Simulation summary

Task: estimate the r2SCAN+U result for Cr1 Hf2 O6 (space group P-1, no. 2).
Answer: magnetic moment 2.00 μB/formula unit